First-principles data

At the r2SCAN+rVV10 level, Ba3Bi2Se6 (C2/m) shows a volume of the conventional unit cell (Z = 2) of 712.1 Å³.
According to HSE, CoLiC₂O₆ (R3̄, No. 148) has a volume of the conventional unit cell (hexagonal axes) of 257.2 Å³ and a number of atoms in the cell of 30.
According to MACE-MPA-0 (machine-learned potential), MgPb₂N₆Ge₆O₆ (R3̄, No. 148) has a volume of the conventional unit cell (hexagonal axes, Z = 3) of 1057 Å³ and a volume per atom of 16.78 Å³.
At the DFT-LDA level, Fe (Im-3m) shows a volume of the conventional unit cell of 20.77 Å³ and a number of atoms in the cell of 2.
At the GGA-PBEsol level, Zr₃HfCN₃ (Pm3̄m, No. 221) shows a volume of the conventional unit cell (8 atoms) of 95.25 Å³ and a volume per atom of 11.91 Å³.
At the r2SCAN+rVV10 level, Mo₄Te₃ (P4/nmm, No. 129) shows a volume of the conventional unit cell of 289.2 Å³ and a number of atoms in the cell of 14.
At the GGA-PBE level, Zn₂SnMgO₄ (P4̄2m, No. 111) shows a volume of the conventional unit cell of 111.7 Å³ and a number of formula units Z of 1.
At the WC level, LiCaSb (I4/mmm, No. 139) shows a volume of the conventional unit cell (Z = 4) of 308.8 Å³ and a volume per atom of 25.74 Å³.
According to SevenNet-0 (machine-learned potential), AlSc₄N₅ (C2/m, No. 12) has a volume of the conventional unit cell of 217.8 Å³ and a number of formula units Z of 2.
According to r2SCAN+rVV10, Mn₇As₃ (P4, No. 75) has a volume of the conventional unit cell of 454.8 Å³ and a number of atoms in the cell of 30.
At the HSE level, Hg₄MgS₄Se (R3m, No. 160) shows a volume of the conventional unit cell (hexagonal axes, 30 atoms) of 780.0 Å³ and a volume per atom of 26.00 Å³.
At the r2SCAN+SOC level, Sn₃Ge₃Si₂ (P3m1, No. 156) shows a volume of the conventional unit cell of 211.5 Å³ and a number of atoms in the cell of 8.
According to MACE-MPA-0 (machine-learned potential), SnTiS₄ (Imma, No. 74) has a volume of the conventional unit cell (24 atoms) of 532.3 Å³.
At the GGA-PBEsol level, InGaAl3Sb5 (Cm) shows a volume of the conventional unit cell (20 atoms) of 602.9 Å³.
According to r²SCAN, GaMgF₅ (C222₁, No. 20) has a volume of the conventional unit cell of 306.9 Å³ and a number of atoms in the cell of 28.
According to GGA-PBEsol, Ti (R-3m) has a volume of the conventional unit cell (hexagonal axes) of 150.8 Å³ and a number of atoms in the cell of 9.
According to r2SCAN+rVV10, SnCo₂Zr₂Te (P4̄m2, No. 115) has a volume of the conventional unit cell of 110.9 Å³ and a number of formula units Z of 1.
At the GGA-PBE level, BiInRh₂La (I4mm, No. 107) shows a volume of the conventional unit cell of 239.9 Å³ and a number of formula units Z of 2.
At the DFT-LDA level, HfRu2In (P4/mmm) shows a volume of the conventional unit cell (4 atoms) of 63.08 Å³.
According to r²SCAN, Y8Si6H7Br8F21 (P1) has a volume of the conventional unit cell of 881.5 Å³ and a number of formula units Z of 1.
According to r2SCAN+U, Th₃Ce₂O₉ (I4̄m2, No. 119) has a volume of the conventional unit cell (Z = 2) of 441.8 Å³.
According to AM05, Sn₂AgIn₂ (P3̄m1, No. 164) has a volume of the conventional unit cell of 128.7 Å³ and a number of atoms in the cell of 5.
At the HSE level, Fe3B (Pnma) (remark: doubtful) shows a volume of the conventional unit cell (Z = 4) of 164.7 Å³.
At the SCAN+rVV10 level, Ca₃Ba₂Ge (R3̄m, No. 166) shows a volume of the conventional unit cell (hexagonal axes) of 716.8 Å³, a number of atoms in the cell of 18 and a volume per atom of 39.82 Å³.